Computed values

At the HISS level, VMnAl2 (F-43m) shows a volume of the unit cell of 197.1 Å³ and a number of atoms in the cell of 16.